formula, space group, method, result
A7 antimony, -, revTPSS, volume of the conventional unit cell (hexagonal axes) 181.1 Å³; number of atoms in the cell 6; volume per atom 30.18 Å³
YFe, I4_1/amd, r²SCAN, volume of the conventional unit cell (Z = 8) 354.2 Å³
Ge (germanium), Cmcm, GFN1-xTB (tight binding), volume of the conventional unit cell 623.5 Å³; number of atoms in the cell 24
Ag3Cu3GaSb, R3m, PET-OMat-S (machine-learned potential), "volume of the conventional unit cell (hexagonal axes, Z = 3) 401.3 Å³"
CsEuI3, Pnma, GGA-PBE, volume of the conventional unit cell 1013 Å³; number of atoms in the cell 20
Y3O2F5, Pnma, r²SCAN, volume of the conventional unit cell 518.4 Å³; number of formula units Z 4; volume per atom 12.96 Å³
KNaCdTe2, I-4m2, GGA-PBEsol, volume of the conventional unit cell (Z = 2) 326.1 Å³
barite-type potassium fluoroborate, -, r²SCAN+rVV10, volume of the conventional unit cell (24 atoms) 310.2 Å³
HfPdGa, P-6m2, HSE, volume of the conventional unit cell (3 atoms) 51.35 Å³; volume per atom 17.12 Å³
CaAg2Ga, R-3m, r²SCAN-L, volume of the conventional unit cell (hexagonal axes) 259.1 Å³; number of atoms in the cell 12
Hf2ZnAs, P2_1/m, r²SCAN, volume of the conventional unit cell (8 atoms) 142.8 Å³; volume per atom 17.85 Å³
Tl3AsSe2S, Cm, GGA-PBEsol, volume of the conventional unit cell (Z = 2) 376.2 Å³; volume per atom 26.87 Å³
Sr2MgS2Br2, I4/mmm, r²SCAN, volume of the conventional unit cell 378.9 Å³; number of formula units Z 2
La2CuNiO4, I4/mmm, GGA-PBE, volume of the conventional unit cell 215.0 Å³; number of formula units Z 2
In3Ga3Sb2As4, Pm, vdW-DF, volume of the conventional unit cell (Z = 1) 372.1 Å³; volume per atom 31.01 Å³
HfV2P, Cmcm, GGA-PBEsol, volume of the conventional unit cell 232.4 Å³; number of formula units Z 4; volume per atom 14.53 Å³